DFT results

Ni<sub>4</sub>Ga<sub>3</sub>Ge [P4/mmm] was studied in PBEsol+DMFT, where its coefficient of the T-linear term in the electronic heat capacity equals 8.752 mJ/(mol K²).

Mg<sub>2</sub>PtAuSb<sub>2</sub> [P-4m2] was studied in DFT (PBEsol), where its average linear thermal expansion coefficient at 300 K equals 12.09 ppm/°C, its Grüneisen constant γ at 300 K equals 1.800, its constant-pressure heat capacity at 300 K equals 146.28 J/(mol K) and its entropy at 298.15 K equals 223.26 J/(mol K).

Within r2SCAN meta-GGA, Sc<sub>3</sub>Mg [P4/mmm] is found to have a ΔE<sub>hull</sub> of 23 meV per atom, an E<sub>coh</sub> of 3.45 eV/atom, a total DOS at the Fermi energy of 0.69 per eV per atom, a band value of the electronic specific heat coefficient of 6.48 mJ/(mol K²) and a density of 2.70 g cm⁻³.

Within r2SCAN meta-GGA, Rh<sub>4</sub>Pt<sub>3</sub>Sn [C2/m] is found to have a ΔE<sub>hull</sub> of 69 meV per atom, an E<sub>coh</sub> of 5.39 eV/atom, a total DOS at the Fermi energy of 1.44 per eV per atom, a band value of the electronic specific heat coefficient of 27.20 mJ/(mol K²), a density of 15.44 g cm⁻³ and an E<sub>form</sub> (SOC) of -0.142 eV/atom.

spinel CdCr2Se4 [Fd-3m] was studied in r2SCAN meta-GGA, where its lattice vibrational entropy at 50 K equals 24.5 J/(mol K), its lattice vibrational entropy at 100 K equals 79.1 J/(mol K), its lattice vibrational entropy at 200 K equals 171.5 J/(mol K), its lattice vibrational entropy at 298 K equals 234.5 J/(mol K), its lattice vibrational entropy at 600 K equals 352.8 J/(mol K) and its lattice vibrational entropy at 1000 K equals 441.0 J/(mol K).

Within r2SCAN meta-GGA, V<sub>4</sub>Pt<sub>5</sub>Au [P4/mmm] is found to have a ΔE<sub>hull</sub> of 49 meV per atom, an E<sub>coh</sub> of 5.59 eV/atom, a total DOS at the Fermi energy of 0.62 per eV per atom, a band value of the electronic specific heat coefficient of 14.7 mJ/(mol K²), a density of 15.58 g cm⁻³ and an E<sub>form</sub> (SOC) of -0.534 eV/atom.

Rb<sub>2</sub>PO<sub>3</sub>F (rubidium monofluorophosphate) [Pnma] was studied in r2SCAN meta-GGA, where its lattice vibrational entropy at 50 K equals 36.4 J/(mol K), its lattice vibrational entropy at 100 K equals 88.9 J/(mol K), its lattice vibrational entropy at 200 K equals 159.6 J/(mol K), its lattice vibrational entropy at 298 K equals 210.0 J/(mol K), its lattice vibrational entropy at 600 K equals 312.2 J/(mol K) and its lattice vibrational entropy at 1000 K equals 395.5 J/(mol K).

Within r2SCAN meta-GGA, PdPt<sub>14</sub>Sn [Amm2] is found to have a ΔE<sub>hull</sub> of 41 meV per atom, an E<sub>coh</sub> of 5.50 eV/atom, a total DOS at the Fermi energy of 1.51 per eV per atom, a band value of the electronic specific heat coefficient of 57.0 mJ/(mol K²), a density of 19.75 g cm⁻³ and an E<sub>form</sub> (SOC) of -0.067 eV/atom.

Within r2SCAN meta-GGA, FePd4Zn3 [P4/mmm] is found to have a ΔE<sub>hull</sub> of 18 meV per atom, an E<sub>coh</sub> of 3.65 eV/atom, a total DOS at the Fermi energy of 0.40 per eV per atom, a band value of the electronic specific heat coefficient of 7.52 mJ/(mol K²) and a density of 10.13 g cm⁻³.

Within PBEsol+DMFT, Co<sub>2</sub>AgNi<sub>5</sub> [P2] is found to have a coefficient of the T-linear term in the electronic heat capacity of 213.20 mJ/(mol K²).

Within r2SCAN meta-GGA, Sr<sub>2</sub>Pd<sub>4</sub>Ge<sub>3</sub>As [P-4m2] is found to have a ΔE<sub>hull</sub> of 46 meV per atom, an E<sub>coh</sub> of 4.19 eV/atom, a total DOS at the Fermi energy of 0.44 per eV per atom, a band value of the electronic specific heat coefficient of 10.4 mJ/(mol K²) and a density of 7.45 g cm⁻³.

Within PBEsol+DMFT, Co<sub>3</sub>AgAl<sub>3</sub> [I4mm] (using the Co<sub>3</sub>AgCu<sub>3</sub> cell parameters) is found to have a coefficient of the T-linear term in the electronic heat capacity of 47.495 mJ/(mol K²).